| formula | space group | case | theory | remark | result |
|---|---|---|---|---|---|
| Cd1 In1 S1 Sb1 | R3m | hole transport | r2SCAN with spin–orbit coupling | The undoped crystal's own electrons and holes change the coefficient by 10 μV/K or more up to 10¹⁹ per cm³ at 300 K, up to 10¹⁹ at 600 K and up to 10²⁰ at 900 K, and the second set's often at heavier doping and lower temperature too. Those values hang on the gap, and on giving electrons and holes the same relaxation time. r2SCAN usually makes a gap too narrow. HSE06 gives these bands a gap of 0.04 eV | maximum power factor divided by relaxation time at 600 K with a Seebeck coefficient magnitude of at least 100 μV/K 8.2 ×10¹⁰ W/(m K² s); maximum power factor divided by relaxation time at 900 K with a Seebeck coefficient magnitude of at least 100 μV/K 14 ×10¹⁰ W/(m K² s) |
| double perovskite Ba2MgWO6 | Fm-3m | negative charge carriers (e⁻) | HSE06 with spin–orbit coupling | - | maximum power factor per unit relaxation time (PF/τ) at 300 K 18 ×10¹⁰ W/(m K² s); maximum power factor per unit relaxation time (PF/τ) at 600 K 43 ×10¹⁰ W/(m K² s); maximum power factor per unit relaxation time (PF/τ) at 900 K 55 ×10¹⁰ W/(m K² s) |
| P6 Sn2 Sr5 | Pbam | negative charge carriers (e⁻) | r2SCAN with spin–orbit coupling | The undoped crystal's own electrons and holes change the coefficient by 10 μV/K or more up to 10¹⁸ per cm³ at 900 K, and the second set's often at heavier doping and lower temperature too. Those values hang on the gap, and on giving electrons and holes the same relaxation time. r2SCAN usually makes a gap too narrow. HSE06 gives these bands a gap of 1.02 eV | maximum power factor per unit relaxation time (PF/τ) at 300 K 4.5 ×10¹⁰ W/(m K² s); maximum power factor per unit relaxation time (PF/τ) at 600 K 14 ×10¹⁰ W/(m K² s); maximum power factor per unit relaxation time (PF/τ) at 900 K 25 ×10¹⁰ W/(m K² s) |
| Ga2 Se1 Te2 | Cc | hole transport | r2SCAN with spin–orbit coupling | - | maximum power factor divided by relaxation time at 300 K with a Seebeck coefficient magnitude of at least 100 μV/K 3.6 ×10¹⁰ W/(m K² s) |
| Ag2 Cd1 S2 Se2 Sn1 | Fmm2 | negative charge carriers (e⁻) | HSE06 with spin–orbit coupling | - | maximum power factor per unit relaxation time (PF/τ) at 300 K 1.4 ×10¹⁰ W/(m K² s); maximum power factor per unit relaxation time (PF/τ) at 600 K 3.8 ×10¹⁰ W/(m K² s); maximum power factor per unit relaxation time (PF/τ) at 900 K 6.9 ×10¹⁰ W/(m K² s) |
| kuksite (Pb3Zn3(TeO6)(PO4)2) | - | negative charge carriers (e⁻) | HSE06 with spin–orbit coupling | - | maximum power factor per unit relaxation time (PF/τ) at 300 K 3.0 ×10¹⁰ W/(m K² s); maximum power factor per unit relaxation time (PF/τ) at 600 K 8.1 ×10¹⁰ W/(m K² s); maximum power factor per unit relaxation time (PF/τ) at 900 K 14 ×10¹⁰ W/(m K² s) |
| CuIn3Sb2Te2 | P-4m2 | electrons | r2SCAN with spin–orbit coupling | The undoped crystal's own electrons and holes change the coefficient by 10 μV/K or more up to 10¹⁸ per cm³ at 600 K and up to 10¹⁹ at 900 K, and the second set's often at heavier doping and lower temperature too. Those values hang on the gap, and on giving electrons and holes the same relaxation time. r2SCAN usually makes a gap too narrow | maximum power factor divided by relaxation time at 600 K with a Seebeck coefficient magnitude of at least 100 μV/K 11 ×10¹⁰ W/(m K² s) |
| K1 O2 Sb1 | C2/c | negative charge carriers (e⁻) | r2SCAN with spin–orbit coupling | - | maximum power factor per unit relaxation time (PF/τ) at 300 K 3.5 ×10¹⁰ W/(m K² s); maximum power factor per unit relaxation time (PF/τ) at 600 K 9.5 ×10¹⁰ W/(m K² s); maximum power factor per unit relaxation time (PF/τ) at 900 K 17 ×10¹⁰ W/(m K² s) |
| Ga4 O7 Sn1 | Pmn21 | negative charge carriers (e⁻) | r2SCAN with spin–orbit coupling | - | maximum power factor per unit relaxation time (PF/τ) at 300 K 3.9 ×10¹⁰ W/(m K² s); maximum power factor per unit relaxation time (PF/τ) at 600 K 9.8 ×10¹⁰ W/(m K² s); maximum power factor per unit relaxation time (PF/τ) at 900 K 17 ×10¹⁰ W/(m K² s) |
| Al2 Ru3 Si3 | P-1 | hole transport | HSE06 with spin–orbit coupling | - | maximum power factor per unit relaxation time (PF/τ) at 300 K 6.4 ×10¹⁰ W/(m K² s); maximum power factor per unit relaxation time (PF/τ) at 600 K 19 ×10¹⁰ W/(m K² s); maximum power factor per unit relaxation time (PF/τ) at 900 K 33 ×10¹⁰ W/(m K² s) |
| ZnInAsTe | R3m | holes | r2SCAN with spin–orbit coupling | The undoped crystal's own electrons and holes change the coefficient by 10 μV/K or more up to 10¹⁸ per cm³ at 600 K and up to 10¹⁹ at 900 K, and the second set's often at heavier doping and lower temperature too. Those values hang on the gap, and on giving electrons and holes the same relaxation time. r2SCAN usually makes a gap too narrow. HSE06 gives these bands a gap of 0.81 eV | maximum power factor divided by relaxation time at 600 K with a Seebeck coefficient magnitude of at least 100 μV/K 18 ×10¹⁰ W/(m K² s); maximum power factor divided by relaxation time at 900 K with a Seebeck coefficient magnitude of at least 100 μV/K 39 ×10¹⁰ W/(m K² s) |
| P1 Ru1 Se1 | P21/c | negative charge carriers (e⁻) | r2SCAN with spin–orbit coupling | The undoped crystal's own electrons and holes change the coefficient by 10 μV/K or more up to 10¹⁹ per cm³ at 600 K and up to 10²⁰ at 900 K, and the second set's often at heavier doping and lower temperature too. Those values, of which some even have their sign reversed, hang on the gap, and on giving electrons and holes the same relaxation time. r2SCAN usually makes a gap too narrow. HSE06 gives these bands a gap of 0.81 eV | maximum power factor per unit relaxation time (PF/τ) at 300 K 6.9 ×10¹⁰ W/(m K² s); maximum power factor per unit relaxation time (PF/τ) at 600 K 21 ×10¹⁰ W/(m K² s); maximum power factor per unit relaxation time (PF/τ) at 900 K 39 ×10¹⁰ W/(m K² s) |
| elpasolite Cs2AgInCl6 | - | hole transport | HSE06 with spin–orbit coupling | - | maximum power factor per unit relaxation time (PF/τ) at 300 K 29 ×10¹⁰ W/(m K² s); maximum power factor per unit relaxation time (PF/τ) at 600 K 51 ×10¹⁰ W/(m K² s); maximum power factor per unit relaxation time (PF/τ) at 900 K 65 ×10¹⁰ W/(m K² s) |
| Zr2TeS3 | C2/m | holes | r2SCAN with spin–orbit coupling | The undoped crystal's own electrons and holes change the coefficient by 10 μV/K or more up to 10¹⁹ per cm³ at 300 K, up to 10²⁰ at 600 K and up to 10²⁰ at 900 K, and the second set's often at heavier doping and lower temperature too. Those values hang on the gap, and on giving electrons and holes the same relaxation time. r2SCAN usually makes a gap too narrow. HSE06 gives these bands a gap of 0.39 eV | maximum power factor divided by relaxation time at 900 K with a Seebeck coefficient magnitude of at least 100 μV/K 15 ×10¹⁰ W/(m K² s) |
| Cd4 Na1 P3 | R-3m | negative charge carriers (e⁻) | r2SCAN with spin–orbit coupling | The undoped crystal's own electrons and holes change the coefficient by 10 μV/K or more up to 10¹⁸ per cm³ at 600 K and up to 10¹⁸ at 900 K, and the second set's often at heavier doping and lower temperature too. Those values hang on the gap, and on giving electrons and holes the same relaxation time. r2SCAN usually makes a gap too narrow. HSE06 gives these bands a gap of 0.65 eV | maximum power factor divided by relaxation time at 300 K with a Seebeck coefficient magnitude of at least 100 μV/K 1.2 ×10¹⁰ W/(m K² s) |
| Ba2 Ni3 O8 | C2/m | hole transport | r2SCAN+U with spin–orbit coupling | The undoped crystal's own electrons and holes change the coefficient by 10 μV/K or more up to 10¹⁸ per cm³ at 600 K and up to 10¹⁹ at 900 K, and the second set's often at heavier doping and lower temperature too. Those values hang on the gap, and on giving electrons and holes the same relaxation time. HSE06 gives these bands a gap of 2.23 eV | maximum power factor per unit relaxation time (PF/τ) at 300 K 11 ×10¹⁰ W/(m K² s); maximum power factor per unit relaxation time (PF/τ) at 600 K 15 ×10¹⁰ W/(m K² s); maximum power factor per unit relaxation time (PF/τ) at 900 K 16 ×10¹⁰ W/(m K² s) |